Calculated properties

Within r²SCAN, La7Pt2S2 [Imm2] is found to have a lanthanum 5d occupation number per atom of 2.2, a La 5d-band center vs. E_F (occupied states) of -1.92 eV, a lanthanum 4f occupation number per atom of 0.2, a La 4f-band center vs. E_F (occupied states) of -1.84 eV, a platinum 5d occupation number per atom of 8.8 and a Pt 5d-band center vs. E_F (occupied states) of -3.50 eV.

Within r²SCAN, NiSbF [Pmmn] is found to have a nickel 3d occupation number per atom of 8.8, a Ni 3d-band center vs. E_F (occupied states) of -1.65 eV, an antimony 5s occupation number per atom of 1.7, a Sb 5s-band center vs. E_F (occupied states) of -9.44 eV, an antimony 5p occupation number per atom of 2.9 and a Sb 5p-band center vs. E_F (occupied states) of -3.84 eV.

NaLiPb2Br6 [R3] was studied in r2SCAN+rVV10, where its lead 6s occupation number per atom equals 2.0, its centre of gravity of the occupied Pb 6s states with respect to the top of the valence band equals -6.48 eV, its lead 6p occupation number per atom equals 1.4, its bromine 4p occupation number per atom equals 5.5 and its centre of gravity of the occupied Br 4p states with respect to the top of the valence band equals -1.66 eV.

LaMgAuGa [F-43m] was studied in r²SCAN, where its lanthanum 5d occupation number per atom equals 2.7, its La 5d-band center vs. E_F (occupied states) equals -2.61 eV, its lanthanum 4f occupation number per atom equals 0.2, its La 4f-band center vs. E_F (occupied states) equals -2.06 eV, its gold 5d occupation number per atom equals 9.6 and its Au 5d-band center vs. E_F (occupied states) equals -4.75 eV.

NaTiP2O7 [P21/c] was studied in r2SCAN+U, where its titanium 3d occupation number per atom equals 2.0, its centre of gravity of the occupied Ti 3d states with respect to the top of the valence band equals -3.33 eV, its phosphorus 3p occupation number per atom equals 1.0, its centre of gravity of the occupied P 3p states with respect to the top of the valence band equals -7.44 eV, its oxygen 2p occupation number per atom equals 4.9 and its centre of gravity of the occupied O 2p states with respect to the top of the valence band equals -5.28 eV.

Ag8Zn2Sn [C2/m] was studied in r²SCAN, where its silver 4d occupation number per atom equals 9.9, its Ag 4d-band center vs. E_F (occupied states) equals -5.00 eV, its zinc 3d occupation number per atom equals 10, its Zn 3d-band center vs. E_F (occupied states) equals -7.78 eV, its tin 5s occupation number per atom equals 1.7 and its Sn 5s-band center vs. E_F (occupied states) equals -7.50 eV.

ZrZnAl [Imma] was studied in r²SCAN, where its zirconium 4d occupation number per atom equals 3.3, its Zr 4d-band center vs. E_F (occupied states) equals -1.54 eV, its zinc 3d occupation number per atom equals 9.9, its Zn 3d-band center vs. E_F (occupied states) equals -7.44 eV, its aluminum 3p occupation number per atom equals 2.8 and its Al 3p-band center vs. E_F (occupied states) equals -3.21 eV.

Within r²SCAN, Ti2Pd9Ge [P4/mmm] is found to have a titanium 3d occupation number per atom of 2.6, a Ti 3d-band center vs. E_F (occupied states) of -2.82 eV, a palladium 4d occupation number per atom of 9.3, a Pd 4d-band center vs. E_F (occupied states) of -3.34 eV, a germanium 4s occupation number per atom of 1.5 and a Ge 4s-band center vs. E_F (occupied states) of -8.82 eV.